Simulation summary

| formula | symmetry | method | result |
|---|---|---|---|
| tetragonal BiSn | I4̄m2 | PBEsol | unit cell volume 120.0 Å³; number of atoms in the cell 4 |
| ZrRhSi | Pnma | r²SCAN | unit-cell volume 192.0 Å³; number of atoms in the cell 12 |
| orthorhombic MoN₄W₃ | Fmm2 | r²SCAN | unit cell volume 654.5 Å³; number of formula units Z 8; volume per atom 10.23 Å³ |
| orthorhombic Bi₂CaO₈Sn | Cmmm | r²SCAN | unit-cell volume 325.4 Å³; number of atoms in the cell 24 |
| Li2AlGe | F-43m | r²SCAN | unit-cell volume 256.8 Å³; number of formula units Z 4 |
| hexagonal BaCaSn₆ | P6̄m2 | r²SCAN | volume of the conventional unit cell 239.8 Å³; number of formula units Z 1; volume per atom 29.97 Å³ |
| tetragonal O₄SnTa | I4̄2m | r2SCAN+rVV10 | cell volume V (Z = 4) 335.8 Å³ |
| tetragonal Hg₂MgSe₄Zn | I4̄ | r²SCAN | cell volume V 430.4 Å³; number of formula units Z 2; volume per atom 26.90 Å³ |
| tetragonal In₂LaPd₄ | I4/mmm | vdW-DF2 | unit-cell volume 305.3 Å³; number of formula units Z 2; volume per atom 21.81 Å³ |
| triclinic B₃₈BaN₃₈ | P1̄ | r2SCAN+rVV10 | volume of the unit cell 893.2 Å³; number of atoms in the cell 77 |
| triclinic Ca₈Fe₈La₈O₄₈RuSn₇ | P1 | HSEsol | unit cell volume (80 atoms) 958.4 Å³; volume per atom 11.98 Å³ |
| cubic TiVZn₄ | F4̄3m | r²SCAN | volume of the unit cell (24 atoms) 346.3 Å³ |
| rhombohedral Hg₂SSeSn₂Te₂ | R3m | PBEsol | unit-cell volume (hexagonal axes) 623.5 Å³; number of formula units Z 3 |
| monoclinic As₂GaIn₃Sb₂ | Cm | r²SCAN | unit-cell volume 482.2 Å³; number of formula units Z 2 |
| HfIrIn5 | P4/mmm | HSE06 | unit cell volume (7 atoms) 151.7 Å³ |
| tetragonal BCa₃N₃ | P4/mmm | PBEsol | cell volume V 99.92 Å³; number of formula units Z 1 |